Calculated properties

Calculations on monoclinic MnNpO6Sr2 (space group P21/c, monoclinic) with r2SCAN+U yield a site moments (Mn) of 4.08 μB and a site moments (Np) of 1.37 μB.
With r2SCAN, we obtain for Nb6VPt (space group Pm-3) a site moments (V) of 1.31 μB.
Calculations on cubic Ta2TiZr (space group F-43m, cubic) with r2SCAN yield a site moments (Zr) of 0.17 μB and a site moments (Ti) of 1.14 μB.
With r2SCAN+rVV10, we obtain for trigonal MnS8Ti4 (space group P-3m1, trigonal) a site moments (Mn) of 3.99 μB.
With r2SCAN, we obtain for monoclinic B2Fe2Ta (space group P21/m, monoclinic) a site moments (Ta) of -0.07 μB.
Calculations on rhombohedral Ce3K4NaO8 (space group R-3m, rhombohedral) with r2SCAN+U yield a site moments (Ce) of 0.34 μB.
Calculations on hexagonal B2Co13La3 (space group P6/mmm, hexagonal) with r2SCAN yield a site moments (B) of -0.07 μB.
Calculations on tetragonal EuN2SrZn (space group I4mm, tetragonal) with r2SCAN yield a site moments (Eu) of 6.49 μB.
With r2SCAN+rVV10, we obtain for Sr2InPuS5 (space group Cmc21) a site moments (Pu) of 4.69 μB.
Calculations on NiRh3Pt (space group C2/m) with r2SCAN yield a site moments (Ni) of 0.97 μB and a site moments (Pt) of 0.21 μB.
Calculations on tetragonal GeNi2V (space group P4/mmm, tetragonal) with r2SCAN yield a site moments (Ni) of 0.58 μB, a site moments (V) of 1.28 μB and a site moments (Ge) of -0.03 μB.
With r2SCAN, we obtain for orthorhombic AuPd2 (space group Immm, orthorhombic) a site moments (Pd) of 0.21 μB and a site moments (Au) of 0.04 μB.
With r2SCAN, we obtain for Sr6NiZn (space group Amm2) a site moments (Ni) of 0.07 μB.
Calculations on monoclinic CaCu3Ga2O12Ru2 (space group C2/m, monoclinic) with r2SCAN yield a site moments (Ru) of 1.32 μB.
With r2SCAN, we obtain for TiFe2Ni (space group P4/mmm) a site moments (Ti) of -0.75 μB, a site moments (Fe) of 2.45 μB and a site moments (Ni) of 0.18 μB.
Calculations on monoclinic Ba4GdO12Pd3 (space group C2/m, monoclinic) with r2SCAN yield a site moments (Gd) of 6.79 μB.
With r2SCAN+rVV10, we obtain for monoclinic Br6GdIn2Na (space group C2, monoclinic) a site moments (Gd) of 6.97 μB.
With r2SCAN, we obtain for tetragonal CuScZr2 (space group I4/mmm, tetragonal) a site moments (Sc) of 0.05 μB.
With r2SCAN+U, we obtain for trigonal NiO6OsSr (space group P312, trigonal) a site moments (Ni) of 1.63 μB and a site moments (O) of 0.05 μB.
With r2SCAN+U, we obtain for CoSn2V3(PO4)6 (space group P1) a site moments (Co) of 2.60 μB.
Calculations on monoclinic Au6InMn (space group C2/m, monoclinic) with r2SCAN yield a site moments (Mn) of 4.34 μB.
Calculations on triclinic Cr2F12Mg (space group P-1, triclinic) with r2SCAN+U+rVV10 yield a site moments (Cr) of 0.84 μB.
Calculations on cubic Co4MgSc (space group F-43m, cubic) with r2SCAN yield a site moments (Sc) of -0.42 μB, a site moments (Mg) of -0.10 μB and a site moments (Co) of 1.75 μB.
Calculations on triclinic CrO14P4V (space group P1, triclinic) with r2SCAN+U yield a site moments (Cr) of 2.41 μB and a site moments (V) of 0.06 μB.
With r2SCAN+rVV10, we obtain for monoclinic BeKTe3V (space group P21/m, monoclinic) a site moments (V) of 2.08 μB.
Calculations on orthorhombic Fe5IrTi6 (space group Immm, orthorhombic) with r2SCAN yield a site moments (Ir) of 0.11 μB.
Calculations on YCo2Zn3 (space group Imma) with r2SCAN yield a site moments (Y) of -0.07 μB and a site moments (Co) of 1.49 μB.
Calculations on hexagonal Ag5Co3F12 (space group P-62m, hexagonal) with r2SCAN+U yield a site moments (Co) of 2.76 μB.
Calculations on YbSe2 (space group P4/nmm) with r2SCAN yield a site moments (Yb) of 0.53 μB.
With r2SCAN, we obtain for hexagonal AlC2CuTi4 (space group P-6m2, hexagonal) a site moments (Cu) of 0.07 μB.
Calculations on C10H8N4O14SYb2 (space group C2/c) with r2SCAN+rVV10 yield a site moments (Yb) of 0.94 μB.
With r2SCAN+U, we obtain for trigonal CuFeIrO6 (space group P-31c, trigonal) a site moments (Cu) of -0.66 μB, a site moments (Fe) of 3.78 μB, a site moments (Ir) of 0.79 μB and a site moments (O) of 0.18 μB.